Calculated properties

- PtSSe on Mo0.75W0.25Se2: r2SCAN+rVV10 with HSE06 band edges (remark: this method failed a lab check: barrier for holes) hole barrier from the lower sheet into the upper 0.452 eV
- In2Se3-oct on GeSe: r2SCAN+rVV10 with HSE06 band edges (remark: unreliable, as it has next to no gap; this method failed a lab check: barrier for holes) hole barrier from the lower sheet into the upper 1.25 eV
- HfNI/HgI2 vdW heterojunction: r2SCAN+rVV10 with HSE06 band edges (remark: this method failed a lab check: barrier for holes) hole barrier from the lower sheet into the upper -1.246 eV
- Mo0.25W0.75Te2 on SnS: r2SCAN+rVV10 with HSE06 band edges (remark: this method failed a lab check: barrier for holes) hole barrier from the lower sheet into the upper -0.255 eV
- WSeS/phosphorene vdW heterojunction: r2SCAN+rVV10 with HSE06 band edges (remark: this method failed a lab check: barrier for holes) hole barrier from the lower sheet into the upper 0.524 eV
- WS2/Bi2Te2S vdW heterojunction: r2SCAN+rVV10 with HSE06 band edges (remark: this method failed a lab check: barrier for holes) hole barrier from the lower sheet into the upper 0.191 eV
- Bi2Te3/CdI2 vdW heterojunction: r2SCAN+rVV10 with HSE06 band edges (remark: this method failed a lab check: barrier for holes) hole barrier from the lower sheet into the upper -1.06 eV
- WS2 on HfSe2: r2SCAN+rVV10 with HSE06 band edges (remark: this method failed a lab check: barrier for holes) hole barrier from the lower sheet into the upper -0.0186 eV
- WSTe/ZrS2 vdW heterojunction: r2SCAN+rVV10 with HSE06 band edges (remark: unreliable, as it has next to no gap; this method failed a lab check: barrier for holes) hole barrier from the lower sheet into the upper -1.777 eV
- MoSeTe on MoSe2: r2SCAN+rVV10 with HSE06 band edges (remark: this method failed a lab check: barrier for holes) hole barrier from the lower sheet into the upper -0.567 eV
- GaSe on Sb2Te3: r2SCAN+rVV10 with HSE06 band edges (remark: this method failed a lab check: barrier for holes) hole barrier from the lower sheet into the upper 1.18 eV
- HfS2/GeSe vdW heterojunction: r2SCAN+rVV10 with HSE06 band edges (remark: unreliable, as it has next to no gap; this method failed a lab check: barrier for holes) hole barrier from the lower sheet into the upper 1.648 eV
- MoTe2/HfS2 vdW heterojunction: r2SCAN+rVV10 with HSE06 band edges (remark: this method failed a lab check: barrier for holes) hole barrier from the lower sheet into the upper -1.68 eV
- ZrS2/SnSe vdW heterojunction: r2SCAN+rVV10 with HSE06 band edges (remark: unreliable, as it has next to no gap; this method failed a lab check: barrier for holes) hole barrier from the lower sheet into the upper 1.708 eV
- HfSeS/MoxW1−xSe2 (x = 0.5) vdW heterojunction: r2SCAN+rVV10 with HSE06 band edges (remark: this method failed a lab check: barrier for holes) hole barrier from the lower sheet into the upper 0.670 eV
- Bi2Se3/phosphorene vdW heterojunction: r2SCAN+rVV10 with HSE06 band edges (remark: unreliable, as it has next to no gap; this method failed a lab check: barrier for holes) hole barrier from the lower sheet into the upper 0.887 eV
- GeS/ZrS3 vdW heterojunction: r2SCAN+rVV10 with HSE06 band edges (remark: this method failed a lab check: barrier for holes) hole barrier from the lower sheet into the upper -1.12 eV